tetragonal Ga₆HfZn in P4/mmm was studied in DFT-r2SCAN, where its ΔEf equals -0.1 eV/atom.
Within r2SCAN+rVV10, C14H8CuF4O5 in P-1 is found to have a ΔEf of -0.6 eV/atom.
Within DFT-PBEsol, tetragonal CoSiSr in P4/nmm is found to have a ΔEf of -0.5 eV/atom.
Ti2FeAu in P4/mmm was studied in DFT-r2SCAN, where its ΔEf equals -0.3 eV/atom.
tetragonal BFeSr in P4/nmm was studied in PET-OMat-S (machine-learned potential), where its ΔEf equals -0.2 eV/atom.
tetragonal BGeLiO₄ in I-4 was studied in DFT-HSE06, where its ΔEf equals -2.2 eV/atom.
Within DFT-r2SCAN, tetragonal Co₂Nb₈RhSb₄ in I-42m is found to have a ΔEf of -0.3 eV/atom.
Within BLYP, monoclinic S₅TiZr₄ in C2/m (remark: doubtful: it includes the strain energy of another functional's geometry) is found to have a ΔEf of -1.5 eV/atom.
orthorhombic NbRu₃Ta in Cmcm was studied in optB88-vdW, where its ΔEf equals -0.2 eV/atom.
Within r2SCAN+rVV10, monoclinic BGeO₅Sc in C2/c is found to have a ΔEf of -2.7 eV/atom.
Within DFT-r2SCAN, triclinic STa₆ in P-1 is found to have a ΔEf of -0.3 eV/atom.
triclinic Cl₂CoK₂N₂O₄ in P-1 was studied in r2SCAN+U, where its ΔEf equals -1.1 eV/atom.
Within DFT-r2SCAN, monoclinic AmHO₅S in P2₁/c is found to have a ΔEf of -2.1 eV/atom.
MgPbSSe in P4/mmm was studied in PET-MAD-S 1.6 (machine-learned potential), where its ΔEf equals -0.9 eV/atom.
Within DFT-r2SCAN, BaMg2WN4 in P3121 is found to have a ΔEf of -1.1 eV/atom.
monoclinic Bi₂Cs₃NpSe₆ in C2/m was studied in r2SCAN+rVV10, where its ΔEf equals -1.2 eV/atom.
Within DFT (LDA), rhombohedral N₂SrZr in R-3m (remark: doubtful: it includes the strain energy of another functional's geometry) is found to have a ΔEf of -1.7 eV/atom.
tetragonal La₂SrTe₄ in I-42d was studied in r2SCAN+rVV10, where its ΔEf equals -1.9 eV/atom.
Sr5Sb3 in P63/mcm was studied in r2SCAN+rVV10, where its ΔEf equals -1.2 eV/atom.
Within r2SCAN+rVV10, BaEr2Te4 in Pnma is found to have a ΔEf of -1.8 eV/atom.
Within r2SCAN+U, triclinic CrF₅In₂ in P-1 is found to have a ΔEf of -2.5 eV/atom.
Within DFT-r2SCAN, SrPo in Fm-3m is found to have a ΔEf of -1.8 eV/atom.
orthorhombic CFGaO₃ in Pnma was studied in r2SCAN+rVV10, where its ΔEf equals -2.0 eV/atom.
CsCdSb in P4/nmm was studied in r2SCAN+SOC (remark: doubtful: it includes the strain energy of another functional's geometry), where its ΔEf equals -0.5 eV/atom.